TmMoO4F (C2/m) by r2SCAN meta-GGA → cell volume V 437.4 Å³, number of atoms in the cell 28, volume per atom 15.62 Å³